r2SCAN+rVV10 run on C16H10CuN12 in P-1 finished: E above hull = 301 meV atom⁻¹, cohesive energy = 5.19 eV per atom, volumetric mass density = 1.77 g/cc
r2SCAN+U run on CuTa2O6 in C2/m finished: E above hull = 79 meV atom⁻¹, volumetric mass density = 7.98 g/cc, DFT+SOC formation energy = -2.591 eV per atom
r2SCAN run on SrPdV2O8 in P-3m1 finished: E above hull = 70 meV atom⁻¹, cohesive energy = 5.32 eV per atom, volumetric mass density = 3.98 g/cc
r2SCAN+rVV10 run on C3H10ClNO3 in P212121 finished: E above hull = 99 meV atom⁻¹, cohesive energy = 4.07 eV per atom, volumetric mass density = 1.37 g/cc
r2SCAN run on EuGd2O4 in Fd-3m finished: E above hull = 36 meV atom⁻¹, cohesive energy = 6.57 eV per atom, volumetric mass density = 7.35 g/cc
r2SCAN run on Pa2O4Te in R-3m finished: E above hull = 0.0 meV atom⁻¹, cohesive energy = 7.07 eV per atom, volumetric mass density = 10.12 g/cc, DFT+SOC formation energy = -3.329 eV per atom
r2SCAN+rVV10 run on C4H4ILiO5 in P21/c finished: E above hull = 177 meV atom⁻¹, cohesive energy = 4.71 eV per atom, volumetric mass density = 2.44 g/cc, DFT+SOC formation energy = -0.874 eV per atom
r2SCAN+rVV10 run on RbGaAs in C2/m finished: E above hull = 24 meV atom⁻¹, cohesive energy = 2.82 eV per atom, volumetric mass density = 4.44 g/cc